Calculated properties

CsPrTe2 (space group R-3m) | DFT-PBE | mass density: 4.28 g/cm³
GdPdAs (space group Pnma) | DFT-r2SCAN | mass density: 9.54 g/cm³ | decomposition energy (negative if stable): 7 meV atom⁻¹ | E_coh: 4.93 eV per atom | electronic density of states at the Fermi level N(E_F): 0.04 per eV per atom
LiPd2Sn (space group Fm-3m) | DFT-r2SCAN | mass density: 9.00 g/cm³ | decomposition energy (negative if stable): -61 meV atom⁻¹ | electronic density of states at the Fermi level N(E_F): 0.38 per eV per atom
Ir3Te2Se6 (space group R-3) | DFT-PBEsol | mass density: 9.40 g/cm³ | electronic density of states at the Fermi level N(E_F): 0.40 per eV per atom
Tl2PbF6 (space group P-3m1) | r2SCAN+rVV10 | mass density: 8.05 g/cm³ | E_coh: 3.59 eV per atom
Ag2HgSnS4 (space group P-42c) | r2SCAN+rVV10 | mass density: 5.66 g/cm³ | decomposition energy (negative if stable): 17 meV atom⁻¹ | E_coh: 3.15 eV per atom; vs expt.: Ag2HgSnS4 (orthorhombic): density 5.774 g/cm³ (calculated from lattice parameters, X-ray)
MgSiO3 (space group Pnma) | DFT-PBE | mass density: 3.97 g/cm³ | E_coh: 5.67 eV per atom; vs expt.: density 4.108 g/cm³ (orthorhombic perovskite)
BaLa2O4 (space group Fd-3m) | DFT-PBE | mass density: 5.46 g/cm³ | decomposition energy (negative if stable): -8 meV atom⁻¹ | E_coh: 6.43 eV per atom
Ba2AuSb (space group Fm-3m) | r2SCAN+rVV10 | mass density: 7.15 g/cm³ | decomposition energy (negative if stable): 13 meV atom⁻¹ | E_coh: 3.87 eV per atom
(C4H8O2)(C2I4) (space group P-1) | r2SCAN+D4 | mass density: 3.10 g/cm³ | decomposition energy (negative if stable): 334 meV atom⁻¹
LiScTe2 (space group P-3m1) | r2SCAN+rVV10 | mass density: 4.99 g/cm³ | decomposition energy (negative if stable): -52 meV atom⁻¹ | E_coh: 4.11 eV per atom
NaPd3O4 (space group Pm-3n) | DFT-r2SCAN | mass density: 7.42 g/cm³ | decomposition energy (negative if stable): -56 meV atom⁻¹ | E_coh: 3.98 eV per atom | electronic density of states at the Fermi level N(E_F): 0.31 per eV per atom
LuYCo2Ge4 (space group Pmma) | DFT-r2SCAN | mass density: 8.11 g/cm³ | decomposition energy (negative if stable): 27 meV atom⁻¹ | E_coh: 4.74 eV per atom | electronic density of states at the Fermi level N(E_F): 0.42 per eV per atom
LiCa2In (space group Fm-3m) | DFT-PBE | mass density: 2.90 g/cm³ | decomposition energy (negative if stable): -12 meV atom⁻¹ | E_coh: 2.25 eV per atom | electronic density of states at the Fermi level N(E_F): 0.64 per eV per atom
LaUIr2 (space group R-3m) | DFT-PBE | mass density: 13.42 g/cm³ | decomposition energy (negative if stable): 33 meV atom⁻¹ | E_coh: 6.87 eV per atom | electronic density of states at the Fermi level N(E_F): 2.10 per eV per atom
K2VF7 (space group Pmmn) | r2SCAN+rVV10 | mass density: 2.97 g/cm³ | E_coh: 4.37 eV per atom
K3CrO4 (space group I-42m) | DFT-r2SCAN | mass density: 2.66 g/cm³ | E_coh: 4.15 eV per atom
La8LuIr (space group Cmcm) | DFT-r2SCAN | mass density: 7.03 g/cm³ | E_coh: 4.46 eV per atom
CrB-type ZrAl (space group Cmcm) | DFT-r2SCAN | mass density: 5.00 g/cm³ | decomposition energy (negative if stable): 21 meV atom⁻¹ | E_coh: 5.16 eV per atom | electronic density of states at the Fermi level N(E_F): 0.58 per eV per atom; vs expt.: density 5.022 g/cm³ (X-ray density)
RaMnGaN4 (space group I-4) | DFT-r2SCAN | mass density: 5.63 g/cm³ | decomposition energy (negative if stable): 369 meV atom⁻¹ | E_coh: 4.04 eV per atom
Cd3FeO5 (space group P1) | r2SCAN+U | mass density: 6.39 g/cm³
LiCrH2 (space group C2/m) | DFT-r2SCAN | mass density: 2.96 g/cm³ | E_coh: 2.58 eV per atom | electronic density of states at the Fermi level N(E_F): 0.10 per eV per atom
Nb3Ni4Sb4 (space group P-43m) | DFT-r2SCAN | mass density: 7.96 g/cm³ | E_coh: 4.61 eV per atom | electronic density of states at the Fermi level N(E_F): 0.98 per eV per atom
Ti2ZnB2 (space group Cmmm) | DFT-r2SCAN | mass density: 5.46 g/cm³ | E_coh: 5.42 eV per atom | electronic density of states at the Fermi level N(E_F): 0.28 per eV per atom